DFT results

Ti3SiN2 in P63/mmc, dilute Co solute | DFT-r2SCAN (remark: it replaces Si) | heat of solution ΔH_sol at the solubility limit 0.74 eV | volume change 0.8 Å³ per solute atom | solute magnetic moment 1.4 μB
Co4Pt5 in I4/mmm, isolated Cu impurity | DFT-r2SCAN (remark: it replaces Co) | heat of solution ΔH_sol at the solubility limit 0.10 eV | volume change 2.6 Å³ per solute atom